Calculated properties

| formula | space group | method | remark | result |
|---|---|---|---|---|
| BaHfTe3 | Pnma | r2SCAN+rVV10 | - | unit cell volume 665.2 Å³; number of atoms in the cell 20 |
| Ba3ZnIn intermetallic | Pmc2_1 | r2SCAN | - | unit cell volume 427.3 Å³; number of formula units Z 2 |
| Nb5VIn2 intermetallic | I4/mmm | LDA | - | unit cell volume (16 atoms) 281.0 Å³ |
| Ti4RhIn3 intermetallic | P4/mmm | r2SCAN | - | unit cell volume 144.0 Å³; number of formula units Z 1 |
| PaSeSBr | P3m1 | r2SCAN+rVV10 | - | unit cell volume (4 atoms) 116.6 Å³ |
| thallium tin telluride Tl4SnTe3 | R-3m | r2SCAN+rVV10 | - | unit cell volume (hexagonal axes, Z = 3) 823.7 Å³; volume per atom 34.32 Å³ |
| Ni2TiSn intermetallic | Cmcm | r2SCAN | - | unit cell volume (Z = 4) 228.8 Å³; volume per atom 14.30 Å³ |
| LaGa6 | Pm-3m | rSCAN | - | unit cell volume 199.7 Å³; number of formula units Z 1 |
| B1 INa | - | PBE+D3(BJ) | - | unit cell volume 261.8 Å³; number of atoms in the cell 8; volume per atom 32.72 Å³ |
| SmFe2C2 | I4/mmm | HSE06 | - | unit cell volume (Z = 2) 115.9 Å³ |
| gallium aluminum arsenide GaAl2As3 | I-4m2 | GFN1-xTB (tight binding) | - | unit cell volume 269.3 Å³; number of formula units Z 2 |
| barium gold arsenide BaAuAs | P6_3/mmc | r2SCAN | - | unit cell volume (Z = 2) 167.0 Å³; volume per atom 27.84 Å³ |
| AgCu2GaS4 | Fmm2 | PET-OMat-S (machine-learned potential) | - | unit cell volume 630.3 Å³; number of atoms in the cell 32 |
| cerium thorium oxide CeTh7O16 | R-3m | r2SCAN | - | unit cell volume (hexagonal axes) 1044 Å³; number of atoms in the cell 72; volume per atom 14.50 Å³ |
| lead titanium oxide PbTiO3 | P2_1/m | PBEsol | - | unit cell volume 151.8 Å³; number of atoms in the cell 10 |
| thallium tungsten oxide Tl4WO5 | I4 | SevenNet-l3i5 (machine-learned potential) | doubtful | unit cell volume 388.8 Å³; number of formula units Z 2 |